Simulation summary

With r2SCAN meta-GGA, we obtain for cubic SrGaF6 [Fm-3m] a unscreened plasma energy of free electrons of 0.89 eV, a lowest plasmon of 1.06 eV, a width of clear window above plasmon of 8.75 eV, a sunlight absorbed by an opaque piece of 88 %, a daylight through a 10 nm film of 98 % and a mean interband ε2 from 800 to 2500 nm of 1.1.
With r2SCAN meta-GGA, we obtain for hexagonal CaMg2Zn6 [P6/mmm] a unscreened plasma energy of free electrons of 6.23 eV, a least unscreened plasma energy over polarisations of 5.79 eV, a lowest plasmon of 11.61 eV, a plasmonic quality −ε1/ε2 at 633 nm of 1.3, a sunlight absorbed by an opaque piece of 21 % and a daylight through a 10 nm film of 21 %.
Calculations on hexagonal SrSb [P63/mmc] with r²SCAN+rVV10 yield a unscreened plasma energy of free electrons of 4.32 eV, a least unscreened plasma energy over polarisations of 0.97 eV, a lowest plasmon of 11.67 eV, an interband onset of 1.81 eV and a sunlight absorbed by an opaque piece of 58 %.
Calculations on VMn2CoIr2Ga2 [P-4m2] with r2SCAN meta-GGA yield a unscreened plasma energy of free electrons of 3.47 eV, a least unscreened plasma energy over polarisations of 3.05 eV, a lowest plasmon of 19.57 eV, a sunlight absorbed by an opaque piece of 48 %, a daylight through a 10 nm film of 22 % and a width of hyperbolic range of 0.00 eV.
With r2SCAN meta-GGA, we obtain for Nb4InAlC2 [P-6m2] a unscreened plasma energy of free electrons of 4.30 eV, a least unscreened plasma energy over polarisations of 2.36 eV, a lowest plasmon of 18.35 eV, a sunlight absorbed by an opaque piece of 47 %, a daylight through a 10 nm film of 26 % and a width of hyperbolic range of 0.00 eV.
With r2SCAN meta-GGA, we obtain for orthorhombic CaAgAuZn2 [Imm2] a unscreened plasma energy of free electrons of 6.07 eV, a lowest plasmon of 8.50 eV, a plasmonic quality −ε1/ε2 at 633 nm of 1.8, a sunlight absorbed by an opaque piece of 22 %, a daylight through a 10 nm film of 36 % and a width of hyperbolic range of 0.00 eV.
With r²SCAN+rVV10, we obtain for tetragonal Sr2Pd4AgBi3 [P-4m2] a unscreened plasma energy of free electrons of 4.01 eV, a least unscreened plasma energy over polarisations of 2.80 eV, a lowest plasmon of 10.96 eV, a plasmonic quality −ε1/ε2 at 633 nm of 0.26, a sunlight absorbed by an opaque piece of 45 % and a daylight through a 10 nm film of 41 %.
With r2SCAN meta-GGA, we obtain for hexagonal SrMg3Ag2 [P6/mmm] a unscreened plasma energy of free electrons of 5.08 eV, a least unscreened plasma energy over polarisations of 4.31 eV, a lowest plasmon of 8.85 eV, a plasmonic quality −ε1/ε2 at 633 nm of 1.6, a sunlight absorbed by an opaque piece of 19 % and a daylight through a 10 nm film of 39 %.
Calculations on tetragonal V2MnFe [P4/mmm] with r2SCAN meta-GGA yield a unscreened plasma energy of free electrons of 4.91 eV, a least unscreened plasma energy over polarisations of 4.83 eV, a lowest plasmon of 15.60 eV, a sunlight absorbed by an opaque piece of 44 %, a daylight through a 10 nm film of 24 % and a width of hyperbolic range of 0.00 eV.
With r2SCAN meta-GGA, we obtain for monoclinic Ti5TaC5 [C2/m] a unscreened plasma energy of free electrons of 3.34 eV, a least unscreened plasma energy over polarisations of 3.16 eV, a lowest plasmon of 22.65 eV, a sunlight absorbed by an opaque piece of 48 %, a daylight through a 10 nm film of 30 % and a width of hyperbolic range of 0.00 eV.
Calculations on tetragonal Sr2RuAuN [P4/mmm] with r2SCAN meta-GGA yield a unscreened plasma energy of free electrons of 4.57 eV, a least unscreened plasma energy over polarisations of 2.44 eV, a lowest plasmon of 2.77 eV, a width of clear window above plasmon of 0.00 eV, a plasmonic quality −ε1/ε2 at 633 nm of 0.44 and a sunlight absorbed by an opaque piece of 42 %.
With r2SCAN meta-GGA, we obtain for monoclinic ZrTiSb2 [P21] a unscreened plasma energy of free electrons of 3.48 eV, a lowest plasmon of 17.36 eV, a sunlight absorbed by an opaque piece of 50 %, a daylight through a 10 nm film of 26 %, a width of hyperbolic range of 0.00 eV and a mean interband ε2 from 800 to 2500 nm of 22.
Calculations on monoclinic PtAgZn4 [C2/m] with r2SCAN meta-GGA yield a unscreened plasma energy of free electrons of 7.21 eV, a least unscreened plasma energy over polarisations of 6.34 eV, a lowest plasmon of 11.84 eV, a plasmonic quality −ε1/ε2 at 633 nm of 0.73, a sunlight absorbed by an opaque piece of 26 % and a daylight through a 10 nm film of 28 %.
Calculations on cubic NbFe4Co [F-43m] with r2SCAN meta-GGA yield a unscreened plasma energy of free electrons of 2.86 eV, a lowest plasmon of 10.17 eV, a plasmonic quality −ε1/ε2 at 633 nm of 0.07, a sunlight absorbed by an opaque piece of 39 %, a daylight through a 10 nm film of 17 % and a mean interband ε2 from 800 to 2500 nm of 47.
Calculations on tetragonal Y2ZrSb3 [I4/mmm] with r²SCAN+rVV10 yield a unscreened plasma energy of free electrons of 3.70 eV, a least unscreened plasma energy over polarisations of 3.63 eV, a lowest plasmon of 15.56 eV, a sunlight absorbed by an opaque piece of 57 %, a daylight through a 10 nm film of 32 % and a width of hyperbolic range of 0.00 eV.
With r2SCAN meta-GGA, we obtain for tetragonal ScZrRuRh [P4mm] a unscreened plasma energy of free electrons of 3.60 eV, a least unscreened plasma energy over polarisations of 3.05 eV, a lowest plasmon of 11.71 eV, a plasmonic quality −ε1/ε2 at 633 nm of 0.06, a sunlight absorbed by an opaque piece of 44 % and a daylight through a 10 nm film of 30 %.
With r2SCAN meta-GGA, we obtain for rhombohedral Ca2Ag9Sn [R-3m] a unscreened plasma energy of free electrons of 4.51 eV, a least unscreened plasma energy over polarisations of 4.38 eV, a lowest plasmon of 9.15 eV, a plasmonic quality −ε1/ε2 at 633 nm of 0.96, a sunlight absorbed by an opaque piece of 27 % and a daylight through a 10 nm film of 30 %.
With r2SCAN meta-GGA, we obtain for orthorhombic Ba3Ag9Ga2 [Immm] a unscreened plasma energy of free electrons of 3.48 eV, a least unscreened plasma energy over polarisations of 3.17 eV, a lowest plasmon of 7.77 eV, a plasmonic quality −ε1/ε2 at 633 nm of 0.76, a sunlight absorbed by an opaque piece of 33 % and a daylight through a 10 nm film of 33 %.
Calculations on tetragonal SrMg4Pt2 [P42/mnm] with r2SCAN meta-GGA yield a unscreened plasma energy of free electrons of 4.82 eV, a least unscreened plasma energy over polarisations of 4.61 eV, a lowest plasmon of 6.90 eV, a plasmonic quality −ε1/ε2 at 633 nm of 0.78, a sunlight absorbed by an opaque piece of 32 % and a daylight through a 10 nm film of 31 %.
Calculations on tetragonal Er2Au2In [P4/mbm] with r2SCAN meta-GGA yield a unscreened plasma energy of free electrons of 4.17 eV, a least unscreened plasma energy over polarisations of 3.14 eV, a plasmonic quality −ε1/ε2 at 633 nm of 0.61, a sunlight absorbed by an opaque piece of 37 %, a daylight through a 10 nm film of 37 % and a mean interband ε2 from 800 to 2500 nm of 40.
With r2SCAN meta-GGA, we obtain for Sc5Mg2Ni2Pd [P4/mbm] a unscreened plasma energy of free electrons of 2.70 eV, a least unscreened plasma energy over polarisations of 2.16 eV, a lowest plasmon of 12.14 eV, a plasmonic quality −ε1/ε2 at 633 nm of 0.39, a sunlight absorbed by an opaque piece of 40 % and a daylight through a 10 nm film of 32 %.
Calculations on cubic Sc2Ru6BC [Fm-3m] with r2SCAN meta-GGA yield a unscreened plasma energy of free electrons of 3.98 eV, a lowest plasmon of 10.33 eV, a sunlight absorbed by an opaque piece of 48 %, a daylight through a 10 nm film of 29 % and a mean interband ε2 from 800 to 2500 nm of 24.
Calculations on tetragonal BaCu2Ga2 [I4/mmm] with r2SCAN meta-GGA yield a unscreened plasma energy of free electrons of 4.97 eV, a least unscreened plasma energy over polarisations of 4.06 eV, a lowest plasmon of 10.88 eV, a plasmonic quality −ε1/ε2 at 633 nm of 0.61, a sunlight absorbed by an opaque piece of 39 % and a daylight through a 10 nm film of 31 %.
Calculations on tetragonal SmIrSi3 [I4mm] with r2SCAN meta-GGA yield a unscreened plasma energy of free electrons of 4.15 eV, a least unscreened plasma energy over polarisations of 4.00 eV, a lowest plasmon of 17.71 eV, a sunlight absorbed by an opaque piece of 44 %, a daylight through a 10 nm film of 21 % and a width of hyperbolic range of 0.00 eV.
With r2SCAN meta-GGA, we obtain for tetragonal MnFe2Ru [I4/mmm] a unscreened plasma energy of free electrons of 4.47 eV, a least unscreened plasma energy over polarisations of 4.29 eV, a lowest plasmon of 22.85 eV, a sunlight absorbed by an opaque piece of 38 %, a daylight through a 10 nm film of 11 % and a width of hyperbolic range of 0.00 eV.
Calculations on LaMoPO [P4/nmm] with r2SCAN meta-GGA yield a unscreened plasma energy of free electrons of 2.79 eV, a least unscreened plasma energy over polarisations of 0.31 eV, a lowest plasmon of 15.37 eV, a sunlight absorbed by an opaque piece of 60 %, a daylight through a 10 nm film of 30 % and a width of hyperbolic range of 0.33 eV.
Calculations on hexagonal Sc2GeTe [P63/mmc] with r2SCAN meta-GGA yield a unscreened plasma energy of free electrons of 2.08 eV, a least unscreened plasma energy over polarisations of 1.78 eV, a lowest plasmon of 16.33 eV, a sunlight absorbed by an opaque piece of 57 %, a daylight through a 10 nm film of 37 % and a width of hyperbolic range of 0.00 eV.
With r2SCAN meta-GGA, we obtain for rhombohedral CaZnAl [R-3m] a unscreened plasma energy of free electrons of 3.80 eV, a least unscreened plasma energy over polarisations of 3.34 eV, a lowest plasmon of 12.58 eV, a plasmonic quality −ε1/ε2 at 633 nm of 0.86, a sunlight absorbed by an opaque piece of 30 % and a daylight through a 10 nm film of 30 %.
With r2SCAN meta-GGA, we obtain for tetragonal Sc3Ag2In [P4/mmm] a unscreened plasma energy of free electrons of 4.07 eV, a least unscreened plasma energy over polarisations of 3.55 eV, a lowest plasmon of 11.81 eV, a plasmonic quality −ε1/ε2 at 633 nm of 0.12, a sunlight absorbed by an opaque piece of 47 % and a daylight through a 10 nm film of 36 %.
With r2SCAN meta-GGA, we obtain for orthorhombic Ca3Au4Sn4 [Immm] a unscreened plasma energy of free electrons of 3.85 eV, a least unscreened plasma energy over polarisations of 3.59 eV, a lowest plasmon of 11.98 eV, a plasmonic quality −ε1/ε2 at 633 nm of 0.48, a sunlight absorbed by an opaque piece of 37 % and a daylight through a 10 nm film of 29 %.
Calculations on rhombohedral Ca2Cu5Zn12 [R-3m] with r2SCAN meta-GGA yield a unscreened plasma energy of free electrons of 4.74 eV, a least unscreened plasma energy over polarisations of 4.68 eV, a lowest plasmon of 12.16 eV, a plasmonic quality −ε1/ε2 at 633 nm of 1.6, a sunlight absorbed by an opaque piece of 23 % and a daylight through a 10 nm film of 32 %.
With r2SCAN meta-GGA, we obtain for cubic Sc2NiAu [Fm-3m] a unscreened plasma energy of free electrons of 6.22 eV, a lowest plasmon of 12.31 eV, a sunlight absorbed by an opaque piece of 41 %, a daylight through a 10 nm film of 43 % and a mean interband ε2 from 800 to 2500 nm of 6.5.